Q: What does r2SCAN meta-GGA give for Ca2Ir4Ga3Ge (P-4m2)?
A: The formation energy from the elements is -0.7 eV atom⁻¹.

Task: estimate the r2SCAN meta-GGA result for Y4NiS3 (P2/c, no. 13).
Answer: formation energy from the elements -1.8 eV atom⁻¹

Q: What does r²SCAN+rVV10 give for C10H6Cl6CoN2 (P-4b2, no. 117)?
A: The formation energy from the elements is -0.2 eV atom⁻¹.

Q: What does r2SCAN meta-GGA give for NiPt5Cu6 (Immm, no. 71)?
A: The formation energy from the elements is -0.1 eV atom⁻¹.

Q: What does r²SCAN+rVV10 give for Bi3InO7 (C2221, no. 20)?
A: The formation energy from the elements is -1.3 eV atom⁻¹.

Task: estimate the r2SCAN meta-GGA result for Co3Cu4 (Imm2, no. 44).
Answer: formation energy from the elements 0.1 eV atom⁻¹

Task: estimate the r²SCAN+U result for Fe2VO4F (I41/amd).
Answer: formation energy from the elements -2.1 eV atom⁻¹

Q: What does r²SCAN+rVV10 give for AuP10 (P-1, no. 2)?
A: The formation energy from the elements is 0.0 eV atom⁻¹.